Computed values

alpha-As2Te3, n-type carriers / r2SCAN+SOC (remark: The undoped crystal's own electrons and holes change the coefficient by 10 μV/K or more up to 10¹⁸ per cm³ at 600 K and up to 10¹⁹ at 900 K, and the second set's often at heavier doping and lower temperature too. Those values hang on the gap, and on giving electrons and holes the same relaxation time. r2SCAN usually makes a gap too narrow. HSE06 gives these bands a gap of 0.58 eV) / peak relaxation-time-normalized power factor at room temperature 11 ×10¹⁰ W/(m K² s) / peak relaxation-time-normalized power factor at 600 K 31 ×10¹⁰ W/(m K² s) / peak relaxation-time-normalized power factor at 900 K 59 ×10¹⁰ W/(m K² s)
rhombohedral CdAl4Sb4S in R3m, n-type carriers / r2SCAN+SOC (remark: The undoped crystal's own electrons and holes change the coefficient by 10 μV/K or more up to 10¹⁸ per cm³ at 900 K, and the second set's often at heavier doping and lower temperature too. Those values hang on the gap, and on giving electrons and holes the same relaxation time. r2SCAN usually makes a gap too narrow. HSE06 gives these bands a gap of 1.14 eV) / maximum power factor divided by relaxation time at 600 K with a Seebeck coefficient magnitude of at least 100 μV/K 4.3 ×10¹⁰ W/(m K² s)
MgGaAlTe4 in I-4, electrons / r2SCAN+SOC / peak relaxation-time-normalized power factor at room temperature 4.5 ×10¹⁰ W/(m K² s) / peak relaxation-time-normalized power factor at 600 K 14 ×10¹⁰ W/(m K² s) / peak relaxation-time-normalized power factor at 900 K 22 ×10¹⁰ W/(m K² s)
triclinic Cs2PSe5 in P-1, n-type carriers / HSE06+SOC / peak relaxation-time-normalized power factor at room temperature 7.2 ×10¹⁰ W/(m K² s) / peak relaxation-time-normalized power factor at 600 K 11 ×10¹⁰ W/(m K² s) / peak relaxation-time-normalized power factor at 900 K 12 ×10¹⁰ W/(m K² s)
defect chalcopyrite ZnIn2Se4, p-type carriers / HSE06+SOC / peak relaxation-time-normalized power factor at room temperature 7.7 ×10¹⁰ W/(m K² s) / peak relaxation-time-normalized power factor at 600 K 27 ×10¹⁰ W/(m K² s) / peak relaxation-time-normalized power factor at 900 K 50 ×10¹⁰ W/(m K² s)
tetragonal SrZnCl4 in I4_1/a, p-type carriers / HSE06+SOC / peak relaxation-time-normalized power factor at room temperature 12 ×10¹⁰ W/(m K² s) / peak relaxation-time-normalized power factor at 600 K 19 ×10¹⁰ W/(m K² s) / peak relaxation-time-normalized power factor at 900 K 20 ×10¹⁰ W/(m K² s)
orthorhombic Sr2Pb in Pnma, n-type carriers / HSE06+SOC / peak relaxation-time-normalized power factor at 600 K 27 ×10¹⁰ W/(m K² s) / peak relaxation-time-normalized power factor at 900 K 46 ×10¹⁰ W/(m K² s)
tetragonal Pb3Ti2O7 in I4/mmm, p-type carriers / r2SCAN+SOC / peak relaxation-time-normalized power factor at room temperature 11 ×10¹⁰ W/(m K² s) / peak relaxation-time-normalized power factor at 600 K 22 ×10¹⁰ W/(m K² s)